| compound | space group | system | theory | lowest zone-center optical phonon frequency (negative if imaginary) [cm-1] |
|---|---|---|---|---|
| delafossite ScCuO2 | R-3m | +1% biaxial strain in the (11-20) plane | HSE06 | 139.5 |